r2SCAN+U predicts that PbFe2Se4O12 [P1] has a nearest-neighbour Se–O distance of 1.68 angstrom, a nearest-neighbour Fe–O distance of 1.98 angstrom and a nearest-neighbour Pb–O distance of 2.53 angstrom.
r2SCAN predicts that Os2Nd3O10 [C2/m] has a nearest-neighbour Os–O distance of 1.90 angstrom and a nearest-neighbour Nd–O distance of 2.38 angstrom.
r2SCAN gives Cd2CaAs2 [P-3m1] a nearest-neighbour Cd–As distance of 2.71 angstrom and a nearest-neighbour Ca–As distance of 3.07 angstrom.
r2SCAN+U predicts that Y2CoMnO6 [P21/c] has a nearest-neighbour Mn–O distance of 1.91 angstrom, a nearest-neighbour Co–O distance of 2.04 angstrom and a nearest-neighbour Y–O distance of 2.24 angstrom.
r2SCAN+rVV10 predicts that Cu3Fr3As2 [R-3m] has a nearest-neighbour Cu–As distance of 2.32 angstrom, a nearest-neighbour Fr–As distance of 3.71 angstrom and a nearest-neighbour Fr–Cu distance of 3.72 angstrom.
r2SCAN predicts that Mo2V6Nb [C2/m] has a nearest-neighbour V–Mo distance of 2.57 angstrom, a dNN(V–V) of 2.59 angstrom and a nearest-neighbour Nb–V distance of 2.69 angstrom.
r2SCAN predicts that Co3GdP2 [Pmmn] has a nearest-neighbour Co–P distance of 2.15 angstrom and a nearest-neighbour Gd–P distance of 2.81 angstrom.
r2SCAN+rVV10 predicts that GaAgTeSe [I2_12_12_1] has a nearest-neighbour Ga–Se distance of 2.44 angstrom, a nearest-neighbour Ga–Te distance of 2.60 angstrom and a nearest-neighbour Ag–Se distance of 2.67 angstrom.
r2SCAN+U gives Li2AcPuO6 [R-3] a nearest-neighbour Li–O distance of 1.96 angstrom, a nearest-neighbour Pu–O distance of 2.00 angstrom and a nearest-neighbour Ac–O distance of 2.51 angstrom.
r2SCAN predicts that Rh6HfMg5 [Cmmm] has a nearest-neighbour Mg–Rh distance of 2.67 angstrom and a nearest-neighbour Hf–Rh distance of 2.68 angstrom.
r2SCAN+rVV10 gives C3H10CdCl2O2S [Pna2_1] a nearest-neighbour H–O distance of 0.99 angstrom, a nearest-neighbour H–C distance of 1.09 angstrom, a nearest-neighbour O–S distance of 1.54 angstrom, a nearest-neighbour Cd–O distance of 2.35 angstrom and a nearest-neighbour Cd–Cl distance of 2.58 angstrom.
r2SCAN gives ZnCo4Ge2 [R-3m] a nearest-neighbour Co–Ge distance of 2.31 angstrom and a nearest-neighbour Co–Zn distance of 2.41 angstrom.
r2SCAN gives Sc5SeS4 [R-3m] a nearest-neighbour Sc–S distance of 2.57 angstrom and a nearest-neighbour Sc–Se distance of 2.75 angstrom.
r2SCAN gives Rh2RuSc4 [R-3m] a nearest-neighbour Sc–Rh distance of 2.73 angstrom and a nearest-neighbour Sc–Ru distance of 2.74 angstrom.
r2SCAN+U+rVV10 gives Mn5CaI12 [C2/m] a nearest-neighbour Mn–I distance of 2.92 angstrom and a nearest-neighbour Ca–I distance of 3.08 angstrom.
r2SCAN+U gives NiSeO4 (nickel selenate) [Pmn2_1] a nearest-neighbour Se–O distance of 1.62 angstrom and a nearest-neighbour Ni–O distance of 2.05 angstrom.